Calculated properties

Task: estimate the r²SCAN result for Li3Ce3PuS8 (R-3m).
Answer: E_hull 49 meV per atom, cohesion energy 4.91 eV per atom, total density of states (TDOS) at EF 0.92 per eV per atom, bare electronic specific heat coefficient γ 32.5 mJ/(mol K²), mass density 4.41 g cm⁻³ and formation energy with SOC -2.011 eV per atom

Task: estimate the r²SCAN result for Hf6C4As (Cmcm).
Answer: E_hull 0.0 meV per atom, cohesion energy 7.57 eV per atom, total density of states (TDOS) at EF 0.15 per eV per atom, bare electronic specific heat coefficient γ 4.0 mJ/(mol K²), mass density 12.46 g cm⁻³ and formation energy with SOC -1.074 eV per atom

Task: estimate the r²SCAN result for MgHfNi2 (P4/mmm).
Answer: E_hull 68 meV per atom, cohesion energy 4.65 eV per atom, total density of states (TDOS) at EF 0.61 per eV per atom, bare electronic specific heat coefficient γ 5.72 mJ/(mol K²), mass density 8.75 g cm⁻³ and formation energy with SOC -0.314 eV per atom

Q: What does r²SCAN give for Rb2MgHg3F12 (R-3m)?
A: The E_hull is 80 meV per atom, the cohesion energy is 2.95 eV per atom, the total density of states (TDOS) at EF is 0.28 per eV per atom, the bare electronic specific heat coefficient γ is 11.9 mJ/(mol K²), the mass density is 5.02 g cm⁻³ and the formation energy with SOC is -2.114 eV per atom.

Task: estimate the r²SCAN result for Ni8ZnP2 (P-1).
Answer: E_hull 53 meV per atom, cohesion energy 4.46 eV per atom, total density of states (TDOS) at EF 0.63 per eV per atom, bare electronic specific heat coefficient γ 16.3 mJ/(mol K²) and mass density 8.25 g cm⁻³

Task: estimate the r²SCAN result for PuNi3-type PrNi3.
Answer: E_hull 6 meV per atom, total density of states (TDOS) at EF 0.75 per eV per atom, bare electronic specific heat coefficient γ 7.08 mJ/(mol K²), mass density 8.78 g cm⁻³ and net magnetic moment excluding 4f moments 0.53 μB per formula unit

Q: What does r²SCAN give for Pt9AuGa2 (P4/mmm)?
A: The E_hull is 49 meV per atom, the cohesion energy is 5.29 eV per atom, the total density of states (TDOS) at EF is 0.96 per eV per atom, the bare electronic specific heat coefficient γ is 27.1 mJ/(mol K²), the mass density is 19.01 g cm⁻³ and the formation energy with SOC is -0.249 eV per atom.

Q: What does r²SCAN give for CaNbPd6 (P4/mmm)?
A: The E_hull is 0.0 meV per atom, the cohesion energy is 4.67 eV per atom, the total density of states (TDOS) at EF is 0.21 per eV per atom, the bare electronic specific heat coefficient γ is 4.00 mJ/(mol K²) and the mass density is 9.94 g cm⁻³.

Task: estimate the r²SCAN result for Sc2Pd6Al (R-3m).
Answer: E_hull 142 meV per atom, cohesion energy 4.81 eV per atom, total density of states (TDOS) at EF 0.33 per eV per atom, bare electronic specific heat coefficient γ 6.93 mJ/(mol K²) and mass density 8.35 g cm⁻³

Q: What does r²SCAN give for Ir4PdB4 (P-1)?
A: The E_hull is 31 meV per atom, the cohesion energy is 6.62 eV per atom, the total density of states (TDOS) at EF is 0.33 per eV per atom, the bare electronic specific heat coefficient γ is 7.11 mJ/(mol K²), the mass density is 13.3 g cm⁻³ and the formation energy with SOC is -0.224 eV per atom.

Q: What does r²SCAN give for Ti2MnIr2AgGa2 (P-4m2)?
A: The E_hull is 130 meV per atom, the cohesion energy is 4.95 eV per atom, the total density of states (TDOS) at EF is 0.50 per eV per atom, the bare electronic specific heat coefficient γ is 9.44 mJ/(mol K²), the mass density is 11.02 g cm⁻³ and the formation energy with SOC is -0.518 eV per atom.

Task: estimate the r²SCAN result for Y2Ti2Si2C (I4/mmm).
Answer: E_hull 5 meV per atom, cohesion energy 5.81 eV per atom, total density of states (TDOS) at EF 0.46 per eV per atom, bare electronic specific heat coefficient γ 7.56 mJ/(mol K²) and mass density 4.41 g cm⁻³

Q: What does r2SCAN+U give for CuNiRhO4 (Imma)?
A: The E_hull is 73 meV per atom, the total density of states (TDOS) at EF is 0.31 per eV per atom, the bare electronic specific heat coefficient γ is 5.11 mJ/(mol K²) and the mass density is 6.48 g cm⁻³.

Q: What does r²SCAN give for LaNi5Ga2 (Immm)?
A: The E_hull is 113 meV per atom, the cohesion energy is 4.41 eV per atom, the total density of states (TDOS) at EF is 0.53 per eV per atom, the bare electronic specific heat coefficient γ is 10.08 mJ/(mol K²) and the mass density is 8.15 g cm⁻³.

Q: What does r²SCAN give for YCo4Ga8 (I4/mmm)?
A: The E_hull is 43 meV per atom, the cohesion energy is 3.81 eV per atom, the total density of states (TDOS) at EF is 0.46 per eV per atom, the bare electronic specific heat coefficient γ is 14.0 mJ/(mol K²) and the mass density is 7.94 g cm⁻³.

Q: What does r²SCAN give for Ti6Ir5Cu (Cmmm)?
A: The E_hull is 22 meV per atom, the cohesion energy is 6.45 eV per atom, the total density of states (TDOS) at EF is 0.78 per eV per atom, the bare electronic specific heat coefficient γ is 22.1 mJ/(mol K²), the mass density is 12.32 g cm⁻³ and the formation energy with SOC is -0.807 eV per atom.

Q: What does r²SCAN give for Ti4InGaC2 (P-6m2)?
A: The E_hull is 4 meV per atom, the cohesion energy is 5.72 eV per atom, the total density of states (TDOS) at EF is 0.30 per eV per atom, the bare electronic specific heat coefficient γ is 5.68 mJ/(mol K²) and the mass density is 5.80 g cm⁻³.

Task: estimate the r²SCAN result for Ni7Pt4Ge (Cm).
Answer: E_hull 77 meV per atom, cohesion energy 5.02 eV per atom, total density of states (TDOS) at EF 0.78 per eV per atom, bare electronic specific heat coefficient γ 22.2 mJ/(mol K²), mass density 13.89 g cm⁻³ and formation energy with SOC -0.088 eV per atom

Task: estimate the r²SCAN result for LaScPd2Sn2 (P-3m1).
Answer: E_hull 0.0 meV per atom, cohesion energy 4.74 eV per atom, total density of states (TDOS) at EF 0.35 per eV per atom, bare electronic specific heat coefficient γ 4.98 mJ/(mol K²), mass density 7.75 g cm⁻³ and formation energy with SOC -0.959 eV per atom

Q: What does r²SCAN give for Ti4WIr3 (I4/mmm)?
A: The E_hull is 0.0 meV per atom, the cohesion energy is 6.81 eV per atom, the total density of states (TDOS) at EF is 0.49 per eV per atom, the bare electronic specific heat coefficient γ is 9.28 mJ/(mol K²), the mass density is 13.18 g cm⁻³ and the formation energy with SOC is -0.790 eV per atom.

Task: estimate the r²SCAN result for Sc2Fe3Ga4 (Fmmm).
Answer: E_hull 61 meV per atom, cohesion energy 4.08 eV per atom, total density of states (TDOS) at EF 0.53 per eV per atom, bare electronic specific heat coefficient γ 11.16 mJ/(mol K²) and mass density 6.43 g cm⁻³

Q: What does r²SCAN give for Ti4InC2As (P-6m2)?
A: The E_hull is 35 meV per atom, the cohesion energy is 5.80 eV per atom, the total density of states (TDOS) at EF is 0.47 per eV per atom, the bare electronic specific heat coefficient γ is 8.80 mJ/(mol K²) and the mass density is 5.94 g cm⁻³.

Q: What does r²SCAN give for ReIr (P-6m2)?
A: The E_hull is 107 meV per atom, the cohesion energy is 7.54 eV per atom, the total density of states (TDOS) at EF is 0.64 per eV per atom, the bare electronic specific heat coefficient γ is 3.00 mJ/(mol K²), the mass density is 21.92 g cm⁻³ and the formation energy with SOC is -0.192 eV per atom.

Q: What does r²SCAN give for MgHfPdAu (F-43m)?
A: The E_hull is 23 meV per atom, the cohesion energy is 4.54 eV per atom, the total density of states (TDOS) at EF is 0.50 per eV per atom, the bare electronic specific heat coefficient γ is 4.72 mJ/(mol K²), the mass density is 11.89 g cm⁻³ and the formation energy with SOC is -0.663 eV per atom.